DFT results

r²SCAN run on Zr3RhPd2Zn3 (space group P-62m) finished: perceptual lightness L* = 78, a* (CIELAB colour) = -1, b* value = -1, chroma (C*ab) = 2